Calculations on Mn2CrN4 [Fd-3m] with r²SCAN yield a unit cell volume (Z = 8) of 543.8 Å³ and a volume per atom of 9.710 Å³. Calculations on Ca2AuO2Br [R-3m] with AM05 yield a volume of the unit cell (hexagonal axes, Z = 3) of 355.0 Å³ and a volume per atom of 19.72 Å³. With PBEsol+D3, we obtain for antifluorite Li₂S a unit cell volume of 178.1 Å³ and a number of atoms in the cell of 12. With r2SCAN+rVV10, we obtain for C₄H₁₂Cl₃CuN₂ [C2/c] a unit cell volume of 868.6 Å³ and a number of atoms in the cell of 88.